Simulation summary

NiRu2Pt (Pmma) by r2SCAN -> Fermi-level density of states 0.96 per eV per atom
MgCuGa (Imma, No. 74) by r2SCAN -> Fermi-level density of states 0.25 per eV per atom
MgNbCo2 (Fm-3m, No. 225) by r2SCAN -> Fermi-level density of states 0.35 per eV per atom
CaFeIn5 (P4/mmm, No. 123) by r2SCAN -> Fermi-level density of states 0.46 per eV per atom